Simulation summary

Formula & Space group & Functional & DOS within ~0.4 eV of E_F [states/eV per atom] & Spin polarization near the Fermi level [%] & Maximum local spin moment [μ_B] \\
\hline
Co2 In1 S2 & I4/mmm & vdW-DF2 & 0.757 & 16.68 & 0.684 \\